Simulation summary

Q: What does r²SCAN+rVV10 give for amorphous La54Hf46 oxynitride with 33% N (remark: a learned potential made the glass; this method failed its lab check; its conductivities tend to be low)?
A: The κ<sub>AF</sub> at 300 K is 0.719 W/(m K) and the thermal diffusivity D at T = 300 K is 0.340 mm²/s.

Task: estimate the r²SCAN+rVV10 result for amorphous (HfO<sub>2</sub>)<sub>0.675</sub>(Nb<sub>2</sub>O<sub>5</sub>)<sub>0.205</sub>(Y<sub>2</sub>O<sub>3</sub>)<sub>0.119</sub> (remark: a learned potential made the glass; this method failed its lab check; its conductivities tend to be low).
Answer: κ<sub>AF</sub> at 300 K 0.839 W/(m K) and thermal diffusivity D at T = 300 K 0.343 mm²/s

Task: estimate the r²SCAN+rVV10 result for amorphous (GeO<sub>2</sub>)<sub>0.77</sub>(SiO<sub>2</sub>)<sub>0.16</sub>(Bi<sub>2</sub>O<sub>3</sub>)<sub>0.07</sub> (remark: a learned potential made the glass; the cells have voids; this method failed its lab check; its conductivities tend to be low).
Answer: κ<sub>AF</sub> at 300 K 0.490 W/(m K) and thermal diffusivity D at T = 300 K 0.271 mm²/s

Q: What does r²SCAN+rVV10 give for amorphous (Al<sub>2</sub>O<sub>3</sub>)<sub>0.29</sub>(SiO<sub>2</sub>)<sub>0.452</sub>(TiO<sub>2</sub>)<sub>0.168</sub>(BaO)<sub>0.09</sub> (remark: a learned potential made the glass; this method failed its lab check; its conductivities tend to be low)?
A: The κ<sub>AF</sub> at 300 K is 0.903 W/(m K) and the thermal diffusivity D at T = 300 K is 0.444 mm²/s.

Q: What does r²SCAN+rVV10 give for amorphous Ti62Bi38 oxide (remark: a learned potential made the glass; this method failed its lab check; its conductivities tend to be low)?
A: The κ<sub>AF</sub> at 300 K is 0.808 W/(m K) and the thermal diffusivity D at T = 300 K is 0.339 mm²/s.

Task: estimate the r²SCAN+rVV10 result for amorphous Si oxynitride with 17% N (remark: a learned potential made the glass; the cells have voids; this method failed its lab check; its conductivities tend to be low).
Answer: κ<sub>AF</sub> at 300 K 1.00 W/(m K) and thermal diffusivity D at T = 300 K 0.573 mm²/s

Q: What does r²SCAN+rVV10 give for amorphous Hf<sub>0.52</sub>Si<sub>0.32</sub>La<sub>0.16</sub>O<sub>1.396</sub>N<sub>0.349</sub> (remark: a learned potential made the glass; this method failed its lab check; its conductivities tend to be low)?
A: The κ<sub>AF</sub> at 300 K is 0.664 W/(m K) and the thermal diffusivity D at T = 300 K is 0.301 mm²/s.

Q: What does r²SCAN+rVV10 give for amorphous (Al<sub>2</sub>O<sub>3</sub>)<sub>0.281</sub>(B<sub>2</sub>O<sub>3</sub>)<sub>0.158</sub>(CaO)<sub>0.288</sub>(SiO<sub>2</sub>)<sub>0.273</sub> (remark: a learned potential made the glass; this method failed its lab check; its conductivities tend to be low)?
A: The κ<sub>AF</sub> at 300 K is 0.894 W/(m K) and the thermal diffusivity D at T = 300 K is 0.425 mm²/s.

Q: What does r²SCAN+rVV10 give for amorphous SiPZrO$_{x}$ (Si:P:Zr = 67:20:13) (remark: a learned potential made the glass; this method failed its lab check; its conductivities tend to be low)?
A: The κ<sub>AF</sub> at 300 K is 0.781 W/(m K) and the thermal diffusivity D at T = 300 K is 0.441 mm²/s.

Task: estimate the r²SCAN+rVV10 result for amorphous Ge<sub>25</sub>Sb<sub>18</sub>S<sub>57</sub> (remark: a learned potential made the glass; this method failed its lab check; its conductivities tend to be low).
Answer: κ<sub>AF</sub> at 300 K 0.187 W/(m K) and thermal diffusivity D at T = 300 K 0.133 mm²/s

Q: What does r²SCAN+rVV10 give for amorphous Al<sub>0.72</sub>Si<sub>0.28</sub>O<sub>0.82</sub>N<sub>0.547</sub> (remark: a learned potential made the glass; this method failed its lab check; its conductivities tend to be low)?
A: The κ<sub>AF</sub> at 300 K is 1.42 W/(m K) and the thermal diffusivity D at T = 300 K is 0.613 mm²/s.

Task: estimate the r²SCAN+rVV10 result for amorphous Ge37Sb14Te49 (remark: a learned potential made the glass; this method failed its lab check; its conductivities tend to be low).
Answer: κ<sub>AF</sub> at 300 K 0.160 W/(m K) and thermal diffusivity D at T = 300 K 0.125 mm²/s